crystal  symmetry  system  theory  HSE06+TS lattice energy [kJ/mol]
C4O2S4  P21/c, #14  scheme: MBD, parts: molecules  HSE06+TS (on r2SCAN+rVV10's structures)  88.5